Calculated properties

Gd3Al5O12 garnet | DFT-r2SCAN | average linear thermal expansivity at room temperature 6.5 ×10⁻⁶ K⁻¹ | average linear CTE (300–1000 K) 8.0 ×10⁻⁶ K⁻¹ | coefficient of thermal expansion at room temperature in the full quasiharmonic approximation 6.6 ×10⁻⁶ K⁻¹ | average Gruneisen parameter at room temperature 1.33 | thermal pressure coefficient γ_V at room temperature 3.5 MPa/K | zero-point volume expansion 0.75 % of volume
FrAuBr2Cl [I4/mmm, no. 139] | r2SCAN+rVV10 | electric field gradient (EFG) V_zz at chlorine nuclei 19.6 ×10²¹ V/m² | η of the EFG at Cl 0.00 | magnitude of the Cl quadrupole coupling constant 38.8 MHz | highest zero-field quadrupole resonance frequency of the Cl nuclei 19.4 MHz
TaV5C4 [C2/m, no. 12] | DFT-r2SCAN | real part of the dielectric function at 633 nm 2.7 | absorptive part ε_2 of the complex permittivity for 633 nm light 21
BaAg2InGa [Imm2, no. 44] | DFT-r2SCAN | computed energy gap 0.00 eV
Ag6Mo10O33 [P-1, no. 2] | B3LYP (remark: it relaxed far from the starting structure) | a-axis lattice constant 7.617 Å | lattice constant b 8.670 Å | c-axis length 12.142 Å | α 91.04 ° | unit-cell angle β 75.42 ° | unit-cell parameter γ 77.79 °
Zn5SSe4 [R3m], +1.2% biaxial strain in the (11-20) plane | DFT-PBEsol | volume per atom 22.0 Å^3/atom
LiAlTiO4 [P212121, no. 19] | r2SCANh (remark: without LO-TO splitting) | ω_max(Γ) 868 cm-1
ferroelectric thiourea (CH4N2S) | r2SCAN+rVV10 | mean Bader basin volume V_Bader of C 6.8 Å3 | mean Bader basin volume V_Bader of H 3.1 Å3 | mean Bader basin volume V_Bader of N 16.9 Å3 | mean Bader basin volume V_Bader of S 30.6 Å3
MnGa2BiO8 [Cmmm, no. 65], on the lattice of MnGa2SbO8 | optB86b-vdW+U | DOS near E_F (about ±0.4 eV) 0.317 states/eV per atom | spin polarization P close to the Fermi level 61.51 % | maximum local spin moment 2.840 μB
a-Ta0.6Ba0.4O1.9 on top of GaN | r2SCAN with hybrid band edges (remark: a learned potential made the glass; this method failed a lab check: barrier for electrons) | conduction-band offset ΔE_c (insulator relative to the semiconductor) 1.937 eV
Mg2ZnHg3Se3Te3 [Cm] | PET-MAD-S 1.6 (machine-learned potential) (remark: without LO-TO splitting) | ω_max(Γ) 249 cm-1
La2Sn5 [Cmmm, no. 65] | DFT-r2SCAN | resistivity × MFP, worst axis 43.1 ×10⁻¹⁶ Ω m²
SrGaWO5 [C2/c] | r2SCAN+U shifted to the HSE06 gap | long-wavelength refractive index 2.18 | ion-clamped dielectric constant 4.73 | index of refraction at 589 nm 1.86 | long-wavelength refractive-index anisotropy 0.346 | refractive-index anisotropy at 589 nm 0.804 | direct absorption onset at α = 1 μm⁻¹ 1.51 eV
Sr2Hf3S8 [C2/m] | DFT-r2SCAN | compression modulus 57 GPa
SrRu2As2 [I4/mmm] | DFT-r2SCAN | plasma frequency along the a axis 3.5 eV | plasma energy along the c axis 3.3 eV
In3GaBi4 [P-4m2, no. 115] | DFT (LDA) | formation energy 0.02 eV/atom
L12 Fe3Al [Pm-3m], (110) surface, ending in half a plane of Fe over FeAl | DFT-r2SCAN | m_loc of the uppermost Fe sites 2.91 μB
Ba2YInO5 [Cmc21, no. 36] | DFT-r2SCAN | In 5p PDOS per atom integrated over occupied states 0.8 | normalized first moment of the occupied In 5p projected density of states about the VBM -2.51 eV | O 2p PDOS per atom integrated over occupied states 5.1 | normalized first moment of the occupied O 2p projected density of states about the VBM -1.23 eV
AgSnIrS3 [Cmcm, no. 63] | DFT-r2SCAN | occupied Ir 5d band center relative to the Fermi level -2.94 eV | S 3p PDOS per atom integrated over occupied states 4.5 | occupied S 3p band center relative to the Fermi level -3.80 eV
Mg2PdIn2 [I41/amd] | DFT-r2SCAN | resistivity × MFP, worst axis 11.3 ×10⁻¹⁶ Ω m²
CoNi2Al [R-3m, no. 166] | DFT-PBEsol | lowest optical phonon frequency at Γ (imaginary shown as negative) 111.9 cm-1
Na2Ag2PuSe4 [C2/m, no. 12] | DFT-r2SCAN | magnitude of the spin contribution to the plutonium magnetic moment in the presence of SOC 4.11 μB
AgHg2GaSe3S [Cm] | DFT-PBEsol | lowest optical phonon frequency at Γ (imaginary shown as negative) 22.87 cm-1
MnAl6Si4O19 [P21/m] | r2SCAN+U shifted to the HSE06 gap | direct absorption onset at α = 1 μm⁻¹ 2.86 eV | computed absorption onset relative to the band gap 0.01 eV | direct absorption onset at α = 10 μm⁻¹ 3.47 eV | direct optical absorption coefficient α at λ = 589 nm 0.00 per μm | ideal solar cell efficiency for a 0.5 μm thick absorber with direct absorption only 5.6 %